Computed values

With a hydrogen-like model (on r2SCAN+rVV10's band mass), we obtain for a Cu atom occupying a Ca lattice site (Cu$_{\mathrm{Ca}}$) in anti-Ruddlesden–Popper Ca$_4$Bi$_2$O (remark: a hydrogen-like estimate) a defect's acceptor level, above the valence-band top of 0.01 eV and a defect's deepest level, from the nearer band edge of 0.01 eV.